When Hf1 Ir2 Sr1 Ta1 (I-4m2) is calculated with r²SCAN, the states at the Fermi level is 0.60 per eV per atom.
We ran r²SCAN with HSE06 band edges on interstitial H in Y2WO6 (P212121) and found that its transition level above valence band (+1/0) is 4.10 eV, its transition level below conduction band (+1/0) is 0.89 eV, its transition level above valence band (0/-1) is 4.40 eV and its transition level below conduction band (0/-1) is 0.58 eV.
When Cd1 Cl2 H2 O2 Pb1 (P3m1) is calculated with TPSS, the hole mass (harmonic mean over directions) is 1.664 m_e.
We ran r²SCAN on MgTiO3 (P-1) and found that its elastic constant (C11) is 201 GPa, its elastic constant (C12) is 56.0 GPa, its elastic constant (C13) is 60.1 GPa, its elastic constant (C22) is 140 GPa, its elastic constant (C23) is 43.8 GPa and its elastic constant (C33) is 93.1 GPa.
When Lu1 O1 Si1 (R-3m) (applied [11-20]–[1-100] shear of +2.25%) is calculated with r²SCAN, the mean electron mass is 0.27 electron masses.
We ran r²SCAN+rVV10 on Bi1 C1 La2 Mg1 (P4/mmm) and found that its quadrupole coupling size (Bi) is 305 MHz and its highest NQR line (Bi) is 50.9 MHz.
We ran r²SCAN+rVV10 on amorphous C65B35 at 2.583 g/cm³ (remark: a learned potential made the glass) and found that its harmonic heat capacity (100 K) is 0.121 J/(g K), its harmonic heat capacity (150 K) is 0.290 J/(g K), its harmonic heat capacity (200 K) is 0.488 J/(g K), its harmonic heat capacity (250 K) is 0.688 J/(g K), its harmonic heat capacity (300 K) is 0.876 J/(g K) and its harmonic heat capacity (400 K) is 1.19 J/(g K).
When H3 Na1 Pd1 (Pm-3m) is calculated with r²SCAN, the interband ε2 (0.5 eV) is 3.6, the interband ε2 (0.75 eV) is 3.9, the interband ε2 (1 eV) is 4.3, the interband ε2 (1.25 eV) is 5.1, the interband ε2 (1.5 eV) is 6.4 and the interband ε2 (2 eV) is 15.
When a kesterite Cu<sub>2</sub>BeSnSe<sub>4</sub>(1 0 2) slab (2 Se termination above Cu<sub>2</sub>BeSnSe and, on the other side, Se termination above Cu<sub>2</sub>BeSnSe) is calculated with r²SCAN, the mean surface energy is 0.49 J/m² and the mean tensile surface stress averaged over directions is 0.5 N/m.
When Cs3ScF6 (Fm-3m) (on the lattice of Rb3ScF6) is calculated with HSE06+BSE, the binding energy of the lowest direct exciton is 2.277 eV, the energy of the lowest bright exciton is 6.532 eV, the onset of strong absorption (10 per μm) is 7.161 eV, the reflectance at 589 nm is 5.378 % and the refractive index at 589 nm is 1.604.
We ran r²SCAN+rVV10 and r²SCAN on HfTiS6 (Pm) and found that its elastic constant (C44) is 20.8 GPa, its elastic constant (C55) is 10.6 GPa, its elastic constant (C66) is 35.5 GPa, its elastic constant (C15) is -0.3 GPa, its elastic constant (C25) is 0.5 GPa and its elastic constant (C35) is 1.6 GPa.
When Mg8ZnN6 (P63/mcm) is calculated with HSE06, the computed band gap is 2.18 eV.
We ran r²SCAN on Nb1 Se4 Y1 (I4<sub>1</sub>/a) and found that its computed smallest direct gap is 0.696 eV.
We ran r²SCAN+rVV10 on Ba2SbS3 (Immm) and found that its permittivity at 633 nm (ε1) is 2.8 and its permittivity at 633 nm (ε2) is 2.9.
We ran r²SCAN on a La2 O6 Sr3(1 1 1) slab (C2/m) and found that its surface energy is 0.72 J/m².
We ran GAM on MAX-phase Nb<sub>2</sub>GaC ((10-10) in-plane biaxial strain of +2.4%, no out-of-plane cell relaxation) and found that its density of states within about 0.2 eV of the Fermi level is 0.427 states/eV per atom, its energy relative to the unstrained cell is 20.00 meV/atom and its mean in-plane stress, positive in tension is 9.236 GPa.